According to r²SCAN, ZrCu$_{3}$S$_{4}$ (#121) has a volume of the conventional unit cell of 310.4 Å³ and a number of atoms in the cell of 16.

According to r²SCAN, TiRu$_{4}$Al$_{3}$ (#123) has a unit cell volume (8 atoms) of 108.4 Å³.

At the r²SCAN level, tetragonal thallium monosulfide (#140) shows a conventional cell volume of 427.7 Å³, a number of formula units Z of 8 and a volume per atom of 26.73 Å³.

According to optB88-vdW, BaRh2Sb (R-3m) has a volume of the conventional unit cell (hexagonal axes, 12 atoms) of 297.7 Å³ and a volume per atom of 24.80 Å³.

According to MACE-MPA-0 (machine-learned potential), β-brass (CuZn) (#221) has a unit cell volume (Z = 1) of 26.03 Å³.

At the r²SCAN level, Cs2LiAuO2 (Fmmm) shows a unit cell volume of 1224 Å³, a number of atoms in the cell of 48 and a volume per atom of 25.51 Å³.

According to GGA-PBE, Ho$_{3}$Fe$_{2}$Si$_{3}$ (#63) has a unit cell volume (Z = 4) of 577.0 Å³ and a volume per atom of 18.03 Å³.

At the GGA-PBEsol level, Rb$_{3}$LuBrCl$_{5}$ (#1) shows a conventional cell volume (10 atoms) of 343.4 Å³.